Calculated properties

1. K₂PbSeTe [P1̄, #2], Au at the Pb position, on 1 of 6 sublattice sites: PBEsol (remark: doubtful: it relaxed to a cell whose proportions differ from the given one's by over 8%) M_tot per cell 1 μB, maximum local spin moment 0.148 μB
2. κ-sodium disilicate: HSE06 computed bandgap energy 6.37 eV
3. LaRhGe3 [I4mm]: r2SCAN 4s-projected electron count per Ge site in the occupied bands 1.4, centroid of the occupied Ge 4s PDOS (EF = 0) -8.66 eV, 4p-projected electron count per Ge site in the occupied bands 2.6, centroid of the occupied Ge 4p PDOS (EF = 0) -3.44 eV
4. GaLi₂Mn₃O₈ [C2/m, #12]: r2SCAN+U shear elastic modulus 74.4 GPa, modulus of elasticity 189 GPa, negative ratio of transverse to axial strain 0.27, ρ 4.47 g/cm^3, bulk modulus 136 GPa, elastic anisotropy (universal index) 0.55
5. ReOF4 [C2/c]: r2SCAN+rVV10 electron effective mass 9.10 m₀
6. HgMg₂S₃ [Fdd2, #43], native S interstitial, in the growth regime where the defect forms most readily: r2SCAN with HSE06 band edges (remark: further charges may be stable) defect formation energy at mid-gap 1.28 eV
7. I₄LiMnRb [I4̄, #82]: r2SCAN+U+rVV10 mean Bader charge on rubidium atoms 0.83 e, mean Bader charge on lithium atoms 0.89 e, mean Bader charge on manganese atoms 1.18 e, mean Bader charge on iodine atoms -0.72 e
8. magnesium boron nitride [P4/mmm, #123], Al at the Mg position, site at 0 0 0, multiplicity 1, Wyckoff letter a: HSE06 ε(0/+1) − Ev 1.24 eV, donor ionization energy (0/+1) 0.02 eV, acceptor ionization energy (−1/0) 1.25 eV, Ec − ε(−1/0) 0.01 eV
9. half-Heusler TiIrAs [F-43m]: r2SCAN E_hull 0.0 meV per atom, cohesive energy per atom 5.86 eV atom⁻¹, ρ 10.18 g/cm^3, heat of formation with spin-orbit effects included -0.956 eV atom⁻¹
10. cubic Na(110)/cubic Ni₃Si(110): r2SCAN+rVV10 interfacial work of separation 1.69 J/m2, shortest nearest-neighbor distance across the interface 2.75 angstrom, contact potential difference Φ(Na) − Φ(Ni₃Si) -1.52 eV
11. MgGeSe2 [P-3m1]: HSE06 + spin-orbit coupling intrinsic σ/τ along the a axis at 900 K 0.0027 ×10¹⁸ per Ω m s, intrinsic σ/τ along c at 900 K 0.0024 ×10¹⁸ per Ω m s
12. Li3CaGa2 [C2/m]: r2SCAN shear elastic modulus 21 GPa, modulus of elasticity 53 GPa